Simulation summary

At the HSE06 level, paramontroseite VO2 (Pnma) shows a unit cell volume of 128.0 Å³, a number of atoms in the cell of 12 and a volume per atom of 10.67 Å³.
At the HSE06 level, InAl3P3As (Amm2) shows a volume of the unit cell of 357.0 Å³ and a number of formula units Z of 2.
According to PBEsol, Sr2Li2AsPO8 (Amm2) has a unit-cell volume of 378.8 Å³ and a number of atoms in the cell of 28.
At the r²SCAN+rVV10 level, YSnOSe2 (P4/nmm) shows a conventional cell volume of 222.3 Å³ and a number of formula units Z of 2.
At the HSE06 level, Sr2NiPd (P63/mmc) shows a unit cell volume of 254.6 Å³, a number of formula units Z of 2 and a volume per atom of 31.82 Å³.
According to r2SCAN, Sr2Th4H13 (P4mm) has a cell volume of 251.0 Å³ and a number of formula units Z of 1.
At the PBE level, VNbC2 (P4/mmm) shows a unit cell volume (4 atoms) of 41.08 Å³.
According to AM05, ordered K0.2Na0.8Cl (R-3m) has a unit cell volume (hexagonal axes, 30 atoms) of 737.3 Å³ and a volume per atom of 24.58 Å³.
According to r2SCAN, Ag7GeS6 (P2_13) has a unit cell volume (Z = 4) of 1144 Å³ and a volume per atom of 20.43 Å³.
According to PBEsol, Mg4CuO5 (Immm) has a cell volume V of 186.2 Å³ and a number of formula units Z of 2.
According to r²SCAN+U, BiCr2WO8 (Cmmm) has a cell volume V (Z = 2) of 274.3 Å³.
According to HSE06, ordered Ba2In0.5Ga2.5Si (Imm2) has a cell volume V of 696.5 Å³ and a number of atoms in the cell of 24.
At the rMS-RPBEl level, BaCaZn (I4mm) shows a cell volume V of 226.6 Å³ and a number of atoms in the cell of 6.
At the r²SCAN-L level, CaCu2Sn2 (I4/mmm) shows a volume of the unit cell (Z = 2) of 216.6 Å³.
At the B3LYP level, Pt7IrO15F (Pm) shows a cell volume of 267.8 Å³, a number of atoms in the cell of 24 and a volume per atom of 11.16 Å³.
At the r²SCAN+rVV10 level, BaY4Ga5 (Pmma) shows a unit cell volume of 1036 Å³ and a number of formula units Z of 4.
At the PBE level, YNiGaAl2 (Pnma) shows a cell volume of 350.4 Å³ and a number of atoms in the cell of 20.
At the PBEsol level, PtSb (Fm-3m) shows a cell volume of 163.5 Å³ and a number of formula units Z of 4.
According to HSE06, AuIrS2 (R-3m) has a cell volume (hexagonal axes, 12 atoms) of 230.4 Å³.
According to PET-OMat-S (machine-learned potential), EuCuAs (I4_1md) has a unit cell volume (Z = 4) of 256.1 Å³.
According to r2SCAN, CsNiPb4 (I4/mcm) has a cell volume V of 811.9 Å³ and a number of atoms in the cell of 24.
According to r2SCAN, Er4Ni3Ge (Pmm2) has a cell volume of 159.5 Å³, a number of formula units Z of 1 and a volume per atom of 19.94 Å³.
At the r2SCAN level, Ca3RhSn3 (C2/m) shows a unit cell volume of 749.9 Å³, a number of formula units Z of 4 and a volume per atom of 26.78 Å³.
According to rVV10, Fe2PtNiN (P4/mmm) has a cell volume V (Z = 1) of 57.91 Å³ and a volume per atom of 11.58 Å³.